Calculated properties

We ran r²SCAN on Ce(CN2)F [Cmcm] and found that its energy above hull is 0.0 meV/atom, its cohesive energy is 6.24 eV/atom and its density is 5.11 g/cm³.
When Pd3PtAu4 [I4/mmm] is calculated with r²SCAN, the interband ε2 (3 eV) is 11 and the interband ε2 (5 eV) is 5.0.
We ran r2SCAN+U on Mn6VO12 [R-3] and found that its magnetic moment is 1.21 μB/atom.
We ran r2SCAN+rVV10 with HSE06 band edges on the monoclinic ZrO2(11-1)/Tl2PtCl6(100) heterojunction and found that its valence offset (film less substrate) is -0.76 eV and its conduction offset (film less substrate) is 1.88 eV.
We ran r²SCAN on Cd2GeSiP4 [I-4] and found that its highest mode slope is 8.2 cm-1/GPa, its highest mode Gruneisen parameter is 1.39, its least Gruneisen parameter of modes from 50 cm-1 is -1.1 and its bulk modulus is 78 GPa.
We ran r2SCAN+U on MgMn5Ti(PO4)6 [P1] and found that its energy above hull is 53 meV/atom and its density is 3.38 g/cm³.
We ran rVV10 on a free-standing 2D crystal of VSnSe4 [C2/m] (1 monolayer) and found that its cleavage energy is 0.43 J/m2.
When C16H14N4NiO6S4 [P-1] is calculated with r2SCAN+rVV10, the formation energy is -0.32 eV/atom.
We ran r2SCAN, from the elastic constants on LaY3Sc4O12 [Pm] and found that its longitudinal sound speed of a polycrystal is 7.52 km/s, its shear sound speed of a polycrystal is 4.12 km/s and its Debye temperature from the elastic constants is 587 K.
We ran r2SCAN+rVV10 shifted to the HSE06 gap on Sr2OSe [P4/nmm] and found that its onset of direct absorption at 1 per μm is 3.80 eV, its calculated onset above band gap is 0.38 eV, its onset of direct absorption at 10 per μm is 4.26 eV, its direct absorption at 589 nm is 0.00 per μm and its efficiency of an ideal solar cell 0.5 μm thick by direct absorption is 0.3 %.
We ran r²SCAN on Hf2MnIn [P4/mmm] and found that its calculated band gap is 0.00 eV.
We ran HSE06 + spin-orbit coupling on holes in BaLa2O4 [Pnma] and found that its Seebeck coefficient at 600 K (doping 1e+18 per cm³) is 787 μV/K, its Seebeck coefficient at 600 K (doping 1e+19 per cm³) is 589 μV/K, its Seebeck coefficient at 600 K (doping 1e+20 per cm³) is 391 μV/K and its Seebeck coefficient at 600 K (doping 1e+21 per cm³) is 200 μV/K.
When Fm-3m Au(100) on C2/m Al2O3(100) is calculated with r2SCAN+rVV10 with HSE06 band edges (remark: this method failed a lab check: a barrier's change between two metals on one substrate), the electron barrier is 2.87 eV and the hole barrier is 3.77 eV. Experiment gives Au on Al2O3 (amorphous) a Schottky barrier for electrons of 4.1 eV (ALD film on (100) Si, not crystallized, internal photoemission).
We ran r²SCAN on La2NiCu3Ge4 [P-4m2] and found that its interband ε2 (0.5 eV) is 61, its interband ε2 (0.75 eV) is 33, its interband ε2 (1 eV) is 24, its interband ε2 (1.25 eV) is 22, its interband ε2 (1.5 eV) is 17 and its interband ε2 (2 eV) is 15.
We ran r²SCAN on Sc2NbWC3H [R3m] (species: Al, start: crystal) (remark: the crystal is unstable) and found that its energy given off on taking up solid Al is 0.46 eV per Al atom.
We ran r²SCAN on NiIrZn [C2/m] and found that its electrons per atom (filled shells, Ni 3d) is 8.9, its band centre from the Fermi level (filled shells, Ni 3d) is -1.77 eV, its electrons per atom (filled shells, Ir 5d) is 8.2, its band centre from the Fermi level (filled shells, Ir 5d) is -3.38 eV, its electrons per atom (filled shells, Zn 3d) is 10 and its band centre from the Fermi level (filled shells, Zn 3d) is -7.57 eV.